Simulation summary

Compound & Symmetry & Method & Result \\
\hline
CrNi9Ga2 & P4/mmm & DFT (r2SCAN) & shear modulus μ 95.2 GPa; tensile modulus 247 GPa; ν 0.30; mass density 9.07 g/cm^3; inverse volume compressibility 203 GPa; universal anisotropy index A^U 0.85 \\
Bi2InSe4I & C2/m & r2SCAN+rVV10 & shear modulus μ 18 GPa; tensile modulus 46 GPa \\
Co3Ge2 & R-3m & DFT (r2SCAN) & shear modulus μ 83.2 GPa; tensile modulus 211 GPa; ν 0.27; mass density 8.24 g/cm^3; inverse volume compressibility 151 GPa; universal anisotropy index A^U 0.16 \\
Cr4AlC2P & P-6m2 & DFT (r2SCAN) & shear modulus μ 112 GPa; tensile modulus 268 GPa; ν 0.19; mass density 5.40 g/cm^3; inverse volume compressibility 145 GPa; universal anisotropy index A^U 0.08 \\